Computed values

| Compound | Space group | Theory | Result |
|---|---|---|---|
| ZrCo4Ga3 | R-3m | DFT (r2SCAN) | electric field gradient Vzz at Zr -2.23 ×10²¹ V/m²; asymmetry parameter η of the Zr EFG tensor 0.37; magnitude of the Zr quadrupole coupling constant 9.49 MHz; highest-frequency Zr NQR line 2.78 MHz |
| Hf4WIn3 | P4/mmm | DFT (r2SCAN) | electric field gradient Vzz at W 34.8 ×10²¹ V/m²; asymmetry parameter η of the W EFG tensor 0.00 |
| NiZr3 | #123 | DFT (r2SCAN) | electric field gradient Vzz at Ni -0.70 ×10²¹ V/m²; asymmetry parameter η of the Ni EFG tensor 0.00; magnitude of the Ni quadrupole coupling constant 2.73 MHz; highest-frequency Ni NQR line 1.37 MHz |
| Pd3Ru3V2 | #47 | DFT (r2SCAN) | electric field gradient Vzz at V 0.93 ×10²¹ V/m²; asymmetry parameter η of the V EFG tensor 0.86; magnitude of the V quadrupole coupling constant 1.17 MHz; highest-frequency V NQR line 0.231 MHz |